Calculated properties

formula	symmetry	case	theory	result
ZrSe5 (zirconium selenide)	No. 63	-	PET-OMAD-S+D3(BJ) (machine-learned potential)	Voigt–Reuss–Hill shear modulus 18.38 GPa; VRH Young's modulus 47.47 GPa; Poisson's ratio (Hill) 0.291
Co3AlO6	R3	-	HSE06 hybrid DFT	calculated band gap Eg 3.84 eV
SrPaMo2O8 (strontium protactinium molybdenum oxide)	No. 82	-	r2SCAN+U	Pa 6d electron count per atom (filled states) 1.5; VBM-referenced center of mass of the occupied Pa 6d partial DOS -5.53 eV; Pa 5f electron count per atom (filled states) 1.4; VBM-referenced center of mass of the occupied Pa 5f partial DOS -3.67 eV; Mo 4d electron count per atom (filled states) 3.6; VBM-referenced center of mass of the occupied Mo 4d partial DOS -4.91 eV
Ba2VH6 (barium vanadium hydride)	No. 225	-	r2SCAN meta-GGA	Ba 5p electron count per atom (filled states) 6.0; VBM-referenced center of mass of the occupied Ba 5p partial DOS -13.09 eV; V 3d electron count per atom (filled states) 4.0; VBM-referenced center of mass of the occupied V 3d partial DOS -0.82 eV; H 1s electron count per atom (filled states) 1.5; VBM-referenced center of mass of the occupied H 1s partial DOS -2.95 eV
monoclinic ZrMo2O8(001)/orthorhombic Bi2S3(100)	-	-	r2SCAN+rVV10	W_sep 0.301 J/m2; minimum interfacial distance 2.49 angstrom; interfacial dipole shift 0.384 eV
Si4As2O11	P1	-	G0W0 with spin-orbit coupling	calculated band gap Eg 8.28 eV
C10H12N2	No. 14	pressure: 2 GPa	HSE06+D3(BJ)	electron effective mass 1.13 m_0
SiTe	No. 36	-	r2SCAN+rVV10	largest principal value of the r2SCAN BTE lattice thermal conductivity tensor at 300 K 13.89 W/m·K
LaHfSbO6	P312	-	r2SCAN meta-GGA	total magnetic moment per atom 0.00 μ_B/atom
Hf3TaC2As2	P3m1	-	r2SCAN meta-GGA	R(450 nm) 38 %; R(550 nm) 45 %; R(633 nm) 50 %; R(650 nm) 51 %
ZrTaC2 (zirconium tantalum carbide)	No. 194	-	r2SCAN meta-GGA	ΔEf -0.81 eV per atom
V4ZnC2S	No. 187	-	HSE06 hybrid DFT	density of states within about 0.2 eV of the Fermi energy 0.494 states/eV per atom